Crystal	Space group	Functional	Remark	Result
Ge₄Si₇Sn	Cm, No. 8	SevenNet-0 (machine-learned potential)	-	conventional cell volume 541.4 Å³; number of atoms in the cell 24
InAl2As2P	P3m1	PET-OMat-S (machine-learned potential)	-	unit-cell volume (6 atoms) 146.7 Å³
VZn5Pt3	Imm2	PBEsol	-	unit cell volume 250.3 Å³; number of atoms in the cell 18
Pt₃Se₈Zr	C2/m, No. 12	PBE+D3(BJ)	-	cell volume V 512.3 Å³; number of formula units Z 2
ordered Zn₀.₅Cd₀.₅O	P4/mmm, No. 123	PBEsol+U	-	volume of the unit cell 45.09 Å³; number of atoms in the cell 4; volume per atom 11.27 Å³
BBaSe₄Y	P2₁/m, No. 11	r2SCAN+rVV10	-	unit cell volume 349.3 Å³; number of atoms in the cell 14
zinc blende tin carbide	-	r²SCAN	-	unit cell volume 128.9 Å³; number of formula units Z 4
CsCuF₆Hg	Imma, No. 74	r²SCAN	-	cell volume 592.9 Å³; number of formula units Z 4
WO3	R-3c	PBEsol	-	volume of the unit cell (hexagonal axes) 323.7 Å³; number of atoms in the cell 24
α-formamidinium tin iodide	Amm2, No. 38	r2SCAN+rVV10	-	cell volume V 493.9 Å³; number of atoms in the cell 24; volume per atom 20.58 Å³
In2PSb	Cm	PET-OMat-S (machine-learned potential)	doubtful: it relaxed to a cell whose proportions differ from the given one's by over 8%	volume of the unit cell 202.3 Å³; number of atoms in the cell 8
Cu₂RuTi₃	P4/mmm, No. 123	r²SCAN	-	cell volume (6 atoms) 86.28 Å³
Pb₅SeTe₄	C2/m, No. 12	HSE06	-	conventional cell volume 669.8 Å³; number of formula units Z 2
CuZn2O3	P3m1	MACE-MPA-0 (machine-learned potential)	-	unit cell volume 73.48 Å³; number of formula units Z 1
CdCl₆Pd	R3, No. 146	r²SCAN	-	cell volume V (hexagonal axes, Z = 3) 625.4 Å³
Co₃FeTa₄V₄	P422, No. 89	HSE12	doubtful: the cell isn't fully relaxed	cell volume V (24 atoms) 330.9 Å³; volume per atom 13.79 Å³
AuCu₇	P6̄m2, No. 187	EAM (force field)	-	unit cell volume 99.17 Å³; number of formula units Z 1
Ta₃Zr₄	I4/mmm, No. 139	r²SCAN	-	cell volume V (14 atoms) 291.9 Å³
epsilon-iron monosilicide	-	LDA	-	unit cell volume 83.86 Å³; number of atoms in the cell 8; volume per atom 10.48 Å³
cesium silver bismuth bromide (Cs₂AgBiBr₆)	P4/mmm, No. 123	PBEsol	-	unit cell volume (Z = 1) 359.2 Å³; volume per atom 35.92 Å³
AgHf₄Rh	P4/mmm, No. 123	TM	-	unit cell volume (Z = 1) 115.2 Å³; volume per atom 19.21 Å³
Al₂In₃N₄Sb	R3m, No. 160	SevenNet-l3i5 (machine-learned potential)	-	cell volume (hexagonal axes, 30 atoms) 502.7 Å³
Ag2InGaSe2Te2	C2	HSE06	-	cell volume V 472.8 Å³; number of atoms in the cell 16
Pd2Au	C2/c	r²SCAN	-	unit cell volume 190.7 Å³; number of formula units Z 4